Calculated properties

| compound | space group | case | theory | surface energy σ [J/m²] |
|---|---|---|---|---|
| (0001)-oriented Sb$_3$Te$_2$S surface | P$\bar{3}$m1, #164 | - | r²SCAN+rVV10 | 0.16 |
| (111)-oriented YGa$_3$ surface | Pm$\bar{3}$m, #221 | 14.6 Å thick film | r2SCAN meta-GGA | 0.92 |
| (110)-oriented CsCl-type MgPd surface | - | - | r2SCAN meta-GGA | 1.19 |
| Sr8BiAl11O24Se2 | P-4 | (112) surface | r2SCAN meta-GGA | 1.06 |
| (021)-oriented Ta$_2$Nb$_6$B surface | Cmcm, #63 | - | r2SCAN meta-GGA | 2.66 |
| (112)-oriented Pd$_2$Si surface | I4/mmm, #139 | - | r2SCAN meta-GGA | 1.26 |
| (10$\bar{1}$1)-oriented Zr$_3$Si$_2$C$_2$ surface | P$\bar{3}$m1, #164 | - | GGA-PBEsol | 1.72 |
| (10$\bar{1}$0)-oriented MgYPd$_4$Sn$_2$ surface | R$\bar{3}$m, #166 | 6.7 Å thick film | MACE-MPA-0 (machine-learned potential) | 1.03 |
| (100)-oriented HfNi$_2$ZnAl$_4$ surface | I4/mmm, #139 | spin polarization neglected | r2SCAN meta-GGA | 1.84 |
| Ti5TaOs4 | R-3m | (11-20) surface | r2SCAN meta-GGA | 2.81 |
| cubic Laves phase YCo2 | Fd-3m | (311) surface | r2SCAN meta-GGA | 1.48 |
| (010)-oriented Ag$_2$HgSnS$_3$Te surface | Cm, #8 | 16.3 Å thick film | SevenNet-l3i5+D3(BJ) (machine-learned potential) | 0.42 |
| (010)-oriented CuGaTeSe surface | Cc, #9 | - | r²SCAN+rVV10 | 0.51 |
| (100)-oriented Al$_2$Zr$_3$P$_8$O$_{24}$F$_{10}$ surface | P$\bar{1}$, #2 | - | r²SCAN+rVV10 | 0.14 |
| CsAlSn4Ge | I-4m2 | (110) surface | r2SCAN meta-GGA | 0.45 |
| (100)-oriented SrCa$_2$Zn$_2$ surface | I4/mmm, #139 | 4.9 Å thick film | GGA-PBEsol | 0.46 |